Calculated properties

According to DFT-PBEsol, orthorhombic Nb2RuCu [Cmmm] has a softest optical mode frequency at q = 0 (negative if unstable) of 105.9 cm^-1.
According to DFT-r2SCAN, orthorhombic MgMn2Se2Te [Imm2] (remark: not the ground state) has a softest optical mode frequency at q = 0 (negative if unstable) of 56.21 cm^-1.
According to DFT (LDA), GeInSbSe [P3m1] (on the lattice of GeGaSbSe) (remark: doubtful: it relaxed to a cell whose proportions differ from the given one's by over 8%) has a softest optical mode frequency at q = 0 (negative if unstable) of 42.82 cm^-1.
At the r2SCAN+rVV10 level, rhombohedral SnSb2Te4 [R-3m] (+1.2% (0001) biaxial strain) shows a softest optical mode frequency at q = 0 (negative if unstable) of 32.90 cm^-1.
According to DFT-r2SCAN, In2Si2O7 [C2/m] (-0.8% uniaxial strain along [010]) has a softest optical mode frequency at q = 0 (negative if unstable) of 110.1 cm^-1, a direction-averaged optical dielectric constant of 3.223 and a static refractive index n(0) averaged over directions of 1.795.
At the DFT-r2SCAN level, trigonal ZnNbF6 [P312] (+2.4% (0001) biaxial strain) shows a softest optical mode frequency at q = 0 (negative if unstable) of 93.75 cm^-1.
At the SevenNet-l3i5 (machine-learned potential) level, rhombohedral LaScS2 [R-3m] (in the LaYS2 lattice) shows a softest optical mode frequency at q = 0 (negative if unstable) of 73.15 cm^-1.
At the DFT-HSE06 level, cubic AgSeF6 [Fm-3m] (in the AgTeF6 lattice) shows a softest optical mode frequency at q = 0 (negative if unstable) of 58.44 cm^-1.